First-principles data

With PBEsol, we obtain for Y2SH4 (space group No. 166) a conventional cell volume (hexagonal axes) of 240.6 Å³ and a number of formula units Z of 3.

With r2SCAN, we obtain for Y6ZnSe2S3 (space group C2/m) a conventional cell volume of 546.7 Å³, a number of formula units Z of 2 and a volume per atom of 22.78 Å³.

Calculations on the La-Pt-Ga compound La4PtGa3 (space group No. 25) with r2SCAN yield a conventional cell volume (Z = 1) of 217.5 Å³.

With PBEsol, we obtain for GaGeSb (space group No. 164) a conventional cell volume (Z = 2) of 160.7 Å³.

With AM05, we obtain for CaB2C2 (space group I4/mcm) a conventional cell volume (20 atoms) of 211.0 Å³.

Calculations on the La-Cu compound LaCu6 (space group No. 14) with r2SCAN yield a conventional cell volume (Z = 4) of 416.6 Å³.

With r2SCAN, we obtain for BaAg2CuTe3 (barium silver copper telluride) (space group No. 129) a conventional cell volume of 386.4 Å³ and a number of atoms in the cell of 14.

Calculations on GaInO3 (gallium indium oxide) (space group No. 8) with PBEsol yield a conventional cell volume of 240.7 Å³ and a number of formula units Z of 4.

Calculations on fcc Pt with r2SCAN yield a conventional cell volume of 61.17 Å³ and a number of atoms in the cell of 4.

Calculations on La2B3C (space group Amm2) with r2SCAN yield a conventional cell volume (12 atoms) of 226.4 Å³.

Calculations on SrAg2SnSe4 (strontium silver tin selenide) (space group No. 23) with HSE06+D3 yield a conventional cell volume (16 atoms) of 406.9 Å³.

With PBEsol+D3, we obtain for Ba2Sn3O8 (space group C2/m) a conventional cell volume of 422.5 Å³, a number of atoms in the cell of 26 and a volume per atom of 16.25 Å³.

With r²SCAN+U, we obtain for ferberite (FeWO4) a conventional cell volume of 135.2 Å³ and a number of formula units Z of 2.

With r²SCAN+rVV10, we obtain for kermesite (Sb2OS2) (space group P-1) a conventional cell volume (Z = 4) of 445.2 Å³ and a volume per atom of 22.26 Å³.

With r2SCAN, we obtain for ScNiPd (space group C2/m) a conventional cell volume (12 atoms) of 179.3 Å³ and a volume per atom of 14.94 Å³.

With r²SCAN+rVV10, we obtain for KHgSb (potassium mercury antimonide) (space group No. 194) a conventional cell volume (Z = 2) of 200.3 Å³ and a volume per atom of 33.39 Å³.

With MACE-MPA-0 (machine-learned potential), we obtain for Mg2PdO4 (magnesium palladium oxide) (space group No. 65) a conventional cell volume (Z = 2) of 159.6 Å³.

Calculations on Br (space group No. 139) with HSE06+D3(BJ) yield a conventional cell volume of 54.57 Å³ and a number of atoms in the cell of 2.

Calculations on Cu2Al2Te2SeS (space group No. 1) with r²SCAN+D3(BJ)-ATM yield a conventional cell volume of 184.9 Å³ and a number of formula units Z of 1.

With PBE, we obtain for ordered CdS0.5Se0.5 (space group No. 166) a conventional cell volume (hexagonal axes) of 264.6 Å³ and a number of atoms in the cell of 12.

With LDA, we obtain for Y2LuScS6 (yttrium lutetium scandium sulfide) (space group No. 12) a conventional cell volume (20 atoms) of 400.6 Å³ and a volume per atom of 20.03 Å³.

Calculations on PbFCl-type YOCl with PET-OMat-S+D3(BJ) (machine-learned potential) yield a conventional cell volume of 99.42 Å³, a number of atoms in the cell of 6 and a volume per atom of 16.57 Å³.

With r2SCAN, we obtain for zincblende BePo a conventional cell volume of 202.3 Å³, a number of atoms in the cell of 8 and a volume per atom of 25.29 Å³.

Calculations on CrB-type YGe with SevenNet-l3i5 (machine-learned potential) yield a conventional cell volume (8 atoms) of 183.9 Å³.